We ran DFT-r2SCAN on Pd12ScTi3 in #123 and found that its reflection dip wavelength λ_dip is 480 nm and its reflectance at the dip is 55 %.
When BaSbO2Cl in Cmcm (at 300 K) is calculated with DFT-r2SCAN, the v_median of heat carriers along the axis of smallest κ is 1.7 km/s and the median lifetime of heat-carrying phonons along the direction of lowest thermal conductivity is 30 ps.